{"compound": "Ru₃Co₃Ni", "space_group": "I4mm", "method": "DFT (PBEsol)", "unit cell volume [Å³]": 163.4, "number of formula units Z": 2}
{"compound": "ScAuZr2O6", "space_group": "I-42m", "method": "SevenNet-l3i5 (machine-learned potential)", "conventional cell volume (20 atoms) [Å³]": 260.8}
{"compound": "KNa₂AuO₂", "space_group": "I4mm", "method": "DFT (PBEsol)", "cell volume V (12 atoms) [Å³]": 218.3}
{"compound": "Mn3Zn2Ge5", "space_group": "Cmcm", "method": "r2SCAN meta-GGA", "unit cell volume [Å³]": 2763, "number of atoms in the cell": 160}
{"compound": "K₃MnS₃", "space_group": "P2₁/c", "method": "r2SCAN+rVV10", "conventional cell volume (28 atoms) [Å³]": 756.3, "volume per atom [Å³]": 27.01}
{"compound": "Sc6Ir5", "space_group": "Immm", "method": "HSE06 hybrid DFT", "cell volume (22 atoms) [Å³]": 391.1, "volume per atom [Å³]": 17.78}
{"compound": "ordered Ba₀.₅Sr₀.₅Hf₀.₅Ti₀.₅O₃", "space_group": "F-43m", "method": "DFT-LDA", "volume of the unit cell (40 atoms) [Å³]": 511.2, "volume per atom [Å³]": 12.78}
{"compound": "eta-Ti₄Ni₂O", "method": "revTPSS", "unit cell volume [Å³]": 1411, "number of atoms in the cell": 112, "volume per atom [Å³]": 12.60}
{"compound": "V6Cr5Tl", "space_group": "Immm", "method": "DFT (PBEsol)", "unit cell volume (Z = 2) [Å³]": 307.4, "volume per atom [Å³]": 12.81}
{"compound": "Mo₃Co₄Sn₂", "space_group": "P-3m1", "method": "r2SCAN meta-GGA", "unit-cell volume (Z = 1) [Å³]": 129.5}
{"compound": "LaIrSi₃", "space_group": "I4mm", "method": "DFT (PBE)", "cell volume (Z = 2) [Å³]": 182.8}
{"compound": "Lu2CoGe2", "space_group": "C2/m", "method": "DFT (PBE)", "unit cell volume (20 atoms) [Å³]": 374.4}